Calculated properties

We ran r2SCAN+rVV10 with HSE06 band edges on the P6_322 BaAl2O4 (0001)/P2_1/c La2Si2O7 (001) heterojunction and found that its valence band lineup (BaAl2O4 measured from La2Si2O7) is 0.06 eV and its conduction band lineup (BaAl2O4 measured from La2Si2O7) is -1.25 eV.

When the R-3c In5Cl9 (01-12)/Pnma SnSe (100) heterojunction is calculated with r2SCAN+rVV10 with HSE06 band edges, the valence band lineup (In5Cl9 measured from SnSe) is -2.72 eV and the conduction band lineup (In5Cl9 measured from SnSe) is -0.0172 eV.

We ran r2SCAN+rVV10 with HSE06 band edges on Fd-3m Si(111) on I-42d SiO2(101) and found that its valence band lineup (Si measured from SiO2) is 4.22 eV and its conduction band lineup (Si measured from SiO2) is -2.49 eV. As measured, the interface of Si with SiO2 has a conduction band offset of 3.13 eV (SiO2's edge is the higher). As measured, the interface of SiO2 with Si has a valence band offset of 4.5 eV (Si's edge is the higher, thermally grown non-crystalline SiO2 on crystalline Si).

When I41/amd TiO2(112) on Pnma MoO3(100) is calculated with r2SCAN+rVV10 with HSE06 band edges, the valence band lineup (TiO2 measured from MoO3) is 1.92 eV and the conduction band lineup (TiO2 measured from MoO3) is 2.31 eV.

When the Pnma LaYO3 (100)/Imma Zn2SnO4 (010) [spinel (110)] heterojunction is calculated with r2SCAN+rVV10 with HSE06 band edges, the valence band lineup (LaYO3 measured from Zn2SnO4) is -0.83 eV and the conduction band lineup (LaYO3 measured from Zn2SnO4) is 2.71 eV.

When the I4_1/amd Mg2NF (101)/Pnma BaCO3 (001) heterojunction is calculated with r2SCAN+rVV10 with HSE06 band edges, the valence band lineup (Mg2NF measured from BaCO3) is 2.49 eV and the conduction band lineup (Mg2NF measured from BaCO3) is -0.0999 eV.

When the Fm-3m RbF (100)/I-42d MgSiAs2 (001) heterojunction is calculated with r2SCAN+rVV10 with HSE06 band edges, the valence band lineup (RbF measured from MgSiAs2) is -1.90 eV and the conduction band lineup (RbF measured from MgSiAs2) is 4.09 eV.

We ran r2SCAN+rVV10 with HSE06 band edges on P21/m V2O5(001) on I41/amd TbPO4(100) (remark: 4f levels left out) and found that its valence band lineup (V2O5 measured from TbPO4) is -1.46 eV and its conduction band lineup (V2O5 measured from TbPO4) is -6.54 eV.

We ran r2SCAN+rVV10 with HSE06 band edges on the P6_3/mmc WSe2 (0001)/Fm-3m SnTe (111) heterojunction and found that its valence band lineup (WSe2 measured from SnTe) is -1.17 eV and its conduction band lineup (WSe2 measured from SnTe) is -0.00527 eV.

We ran r2SCAN+rVV10 with HSE06 band edges on the P2_12_12_1 KAs (001)/I4/mcm CsN3 (101) heterojunction and found that its valence band lineup (KAs measured from CsN3) is 3.40 eV and its conduction band lineup (KAs measured from CsN3) is -0.661 eV.

We ran r2SCAN+rVV10 with HSE06 band edges on P63mc BeO(10-10) on Pnma TcP3(100) and found that its valence band lineup (BeO measured from TcP3) is -3.89 eV and its conduction band lineup (BeO measured from TcP3) is 4.75 eV.

We ran r2SCAN+rVV10 with HSE06 band edges on the P6_3mc BeO (10-10)/F-43m InP (100) heterojunction and found that its valence band lineup (BeO measured from InP) is -3.51 eV and its conduction band lineup (BeO measured from InP) is 4.70 eV.

When P4mm PbTiO3(210) on Pa-3 PtAs2(100) is calculated with r2SCAN+rVV10 with HSE06 band edges, the valence band lineup (PbTiO3 measured from PtAs2) is -1.48 eV.

When the I-42d AgInS2 (101)/I-42d AgInSe2 (101) heterojunction is calculated with HSE06 (remark: not checked against measurements), the valence band lineup (AgInS2 measured from AgInSe2) is -0.37 eV and the conduction band lineup (AgInS2 measured from AgInSe2) is 0.20 eV.

When the Fm-3m SrCl2 (111)/R-3m Ba3As2O8 (0001) heterojunction is calculated with r2SCAN+rVV10 with HSE06 band edges, the valence band lineup (SrCl2 measured from Ba3As2O8) is -2.17 eV and the conduction band lineup (SrCl2 measured from Ba3As2O8) is -1.79 eV.

We ran r2SCAN+rVV10 with HSE06 band edges on the I4_1/amd HfSiO4 (100)/P4_2/mnm MgF2 (110) heterojunction and found that its valence band lineup (HfSiO4 measured from MgF2) is 1.50 eV and its conduction band lineup (HfSiO4 measured from MgF2) is -0.838 eV.